Within DFT (r2SCAN), Zr₃Ir₂CuZnAl₂ (#38) is found to have an ε2 at 0.5 eV excluding the intraband (Drude) term of 46, an ε2 at 0.75 eV excluding the intraband (Drude) term of 26, an ε2 at 1 eV excluding the intraband (Drude) term of 35, an ε2 at 1.25 eV excluding the intraband (Drude) term of 40, an ε2 at 1.5 eV excluding the intraband (Drude) term of 37 and an ε2 at 2 eV excluding the intraband (Drude) term of 24. Pa₂AsON (#156) was studied in DFT (r2SCAN), where its ε2 at 0.5 eV excluding the intraband (Drude) term equals 34, its ε2 at 0.75 eV excluding the intraband (Drude) term equals 22, its ε2 at 1 eV excluding the intraband (Drude) term equals 22, its ε2 at 1.25 eV excluding the intraband (Drude) term equals 13, its ε2 at 1.5 eV excluding the intraband (Drude) term equals 4.5 and its ε2 at 2 eV excluding the intraband (Drude) term equals 5.5. Within DFT (r2SCAN), HfPtGa (#189) is found to have an ε2 at 3 eV excluding the intraband (Drude) term of 16 and an ε2 at 5 eV excluding the intraband (Drude) term of 11. Mg₃Rh₂ (#139) was studied in DFT (r2SCAN), where its ε2 at 3 eV excluding the intraband (Drude) term equals 9.0 and its ε2 at 5 eV excluding the intraband (Drude) term equals 5.0.